Calculated properties

r²SCAN+rVV10 gives the rhombohedral Ni3S2(01-12)/orthorhombic KCuO2(010) interface, lattice match 3 a shortest interatomic distance across the interface of 1.80 angstrom and a dipole potential step across the interface of 2.85 eV.